Sr4CoIr3O12 in P-1 / r²SCAN+U / net moment 8.0 μB/formula unit
Co6Sn4B in P6_3/mmc / r²SCAN / net moment 0.00 μB/formula unit
scheelite gadolinium lithium fluoride / PBEsol (remark: in its own antiferromagnetic order) / net moment 0.00 μB/formula unit
Sc6FeAs2 in P-62m / r²SCAN+rVV10 / net moment 0.58 μB/formula unit
Rb3ErF6 in Fm-3m / r²SCAN+rVV10 (remark: 4f moments left out) / net moment 0.00 μB/formula unit
Nb2MoTc2 in P4mm / r²SCAN / net moment 0.00 μB/formula unit
HfTaN2 in R-3m / r²SCAN / net moment 0.00 μB/formula unit
Rh3Ni2 in R-3m / PBEsol (remark: another spin order may be lower) / net moment 1.19 μB/formula unit
CaMnIn4S8 in R3m / r²SCAN / net moment 0.00 μB/formula unit
Cs2Mg3Sn3O10 in C2/m / r²SCAN / net moment 0.00 μB/formula unit
Bi2Sc2Hf2N3 in P-3m1 / r²SCAN / net moment 0.00 μB/formula unit
Ni3Co3Sn2 in Pmm2 / PBE (remark: another spin order may be lower) / net moment 3.75 μB/formula unit
MnGaGe in I4/mmm / r²SCAN / net moment 3.01 μB/formula unit
ScMoCr4 in F-43m / r²SCAN / net moment 0.00 μB/formula unit
trimagnesium phosphate in Cmce / HSE06 / net moment 0.00 μB/formula unit
Ni2CoSbO6 in P1 / r²SCAN+U / net moment 0.00 μB/formula unit